Simulation summary

Q: What does DFT-HSE06 give for Na4SeO5 (space group I4)?
A: The conventional cell volume is 248.9 Å³, the number of atoms in the cell is 20 and the volume per atom is 12.44 Å³.

Task: estimate the PET-MAD-S 1.6 (machine-learned potential) result for hcp Cd (space group P63/mmc, No. 194).
Answer: unit cell volume (2 atoms) 44.56 Å³

Task: estimate the DFT-PBEsol result for AgBC4N4 (space group P-43m).
Answer: unit cell volume 183.4 Å³, number of atoms in the cell 10 and volume per atom 18.34 Å³

Q: What does DFT-HSE06 give for orthorhombic Pb15MgZr16O48 (space group Imm2, No. 44)?
A: The volume of the conventional unit cell is 2314 Å³ and the number of atoms in the cell is 160.

Task: estimate the HSE06+D3 result for tetradymite (Bi2Te2S).
Answer: volume of the unit cell (hexagonal axes) 469.8 Å³, number of atoms in the cell 15 and volume per atom 31.32 Å³

Q: What does PET-OMat-S (machine-learned potential) give for orthorhombic Cd3HgTe4 (space group Pmm2, No. 25)?
A: The cell volume V is 292.2 Å³ and the number of atoms in the cell is 8.

Task: estimate the r²SCAN+rVV10 result for monoclinic HfTiMo2N4 (space group C2/m, No. 12).
Answer: cell volume 165.8 Å³ and number of atoms in the cell 16

Task: estimate the DFT-PBE result for rhombohedral MgSiO3 (space group R32, No. 155).
Answer: volume of the conventional unit cell (hexagonal axes) 267.7 Å³, number of formula units Z 6 and volume per atom 8.924 Å³

Task: estimate the DFT (LDA) result for rhombohedral HgGa4P4Te (space group R3m, No. 160).
Answer: volume of the unit cell (hexagonal axes, 30 atoms) 659.5 Å³

Task: estimate the DFT-r2SCAN result for rhombohedral NiBTe3 (space group R-3, No. 148).
Answer: unit cell volume (hexagonal axes, Z = 6) 711.9 Å³

Task: estimate the DFT-HSE06 result for orthorhombic Rh5Ag (space group Cmmm, No. 65).
Answer: unit cell volume 169.3 Å³, number of atoms in the cell 12 and volume per atom 14.11 Å³

Q: What does DFT-r2SCAN give for orthorhombic Sr5LaZn6 (space group Cmmm, No. 65)?
A: The conventional cell volume is 689.0 Å³ and the number of atoms in the cell is 24.

Task: estimate the DFT-r2SCAN result for monoclinic Ce3Th4O14 (space group C2/m, No. 12).
Answer: unit cell volume (Z = 2) 593.5 Å³

Q: What does MACE-MPA-0 (machine-learned potential) give for tetragonal Ta8V8Fe5Co3 (space group P422, No. 89)?
A: The volume of the unit cell (Z = 1) is 339.1 Å³ and the volume per atom is 14.13 Å³.

Task: estimate the r²SCAN+rVV10 result for orthorhombic YH2BO4 (space group Fdd2, No. 43).
Answer: unit cell volume 528.6 Å³ and number of formula units Z 8

Task: estimate the PET-OMAD-S (machine-learned potential) result for face-centered cubic Ir.
Answer: unit cell volume (4 atoms) 56.14 Å³

Task: estimate the DFT (LDA) result for HfPtS2Se2 (space group P2/m).
Answer: unit cell volume (6 atoms) 124.5 Å³ and volume per atom 20.74 Å³

Task: estimate the DFT-PBEsol result for orthorhombic Cd2Pb2SeTe3 (space group Amm2, No. 38).
Answer: unit cell volume 611.5 Å³ and number of formula units Z 2

Q: What does DFT-r2SCAN give for FeCo5Ga6 (space group Immm)?
A: The unit-cell volume (Z = 2) is 282.2 Å³.

Q: What does PBE+U give for CsAgMnF6 (space group Imma)?
A: The unit-cell volume is 639.7 Å³, the number of formula units Z is 4 and the volume per atom is 17.77 Å³.

Q: What does DFT-r2SCAN give for tetragonal Cr2NiRu (space group I4/mmm, No. 139)?
A: The cell volume V is 99.68 Å³ and the number of atoms in the cell is 8.

Q: What does DFT-r2SCAN give for tetragonal SrGaN (space group P4/nmm, No. 129)?
A: The unit-cell volume (Z = 2) is 112.2 Å³ and the volume per atom is 18.69 Å³.

Q: What does DFT-PBEsol give for rhombohedral Au3AgSn3 (space group R-3, No. 148)?
A: The cell volume (hexagonal axes) is 963.6 Å³ and the number of atoms in the cell is 42.

Task: estimate the DFT-r2SCAN result for La4AgSiN (space group Cmcm).
Answer: cell volume V 778.1 Å³ and number of atoms in the cell 28

Task: estimate the PET-MAD-S 1.6 (machine-learned potential) result for tetragonal W2Ru (space group P4/mmm, No. 123).
Answer: unit cell volume 91.00 Å³, number of atoms in the cell 6 and volume per atom 15.17 Å³

Q: What does DFT-r2SCAN give for orthorhombic TiV2C (space group Cmcm, No. 63)?
A: The unit cell volume (Z = 4) is 184.2 Å³.

Task: estimate the r²SCAN+rVV10 result for NH4CdCl3 (space group Pnma).
Answer: volume of the unit cell (36 atoms) 523.1 Å³ and volume per atom 14.53 Å³

Q: What does OFR2 give for K5CuO2Te (space group P4/mmm)?
A: The volume of the unit cell (9 atoms) is 250.8 Å³ and the volume per atom is 27.86 Å³.

Q: What does DFT-PBE give for rhombohedral NaLiTaNbO6 (space group R3, No. 146)?
A: The unit-cell volume (hexagonal axes, 30 atoms) is 352.4 Å³ and the volume per atom is 11.75 Å³.

Q: What does PET-OMAD-S (machine-learned potential) give for orthorhombic In3GaTe4 (space group Pmmm, No. 47)?
A: The unit-cell volume is 223.6 Å³ and the number of atoms in the cell is 8.

Task: estimate the DFT-r2SCAN result for triclinic Li2MoO4 (space group P-1, No. 2).
Answer: unit cell volume (Z = 2) 187.3 Å³

Q: What does DFT-r2SCAN give for monoclinic Cs4Pb2Sn3 (space group P21, No. 4)?
A: The volume of the conventional unit cell is 884.9 Å³ and the number of atoms in the cell is 18.